{"formula": "VSbO4", "sg": "P-421m", "xc": "r²SCAN+U", "largest atomic moment [μB]": 1.53, "magnetisation [T]": 0.00, "lead of parallel spins over the best other order [meV per magnetic atom]": -5}
{"formula": "zinc-blende BP", "sg": "F-43m", "xc": "AM05", "theoretical band gap [eV]": 1.18, "measured": "band gap = 2.0 eV (zinc blende)"}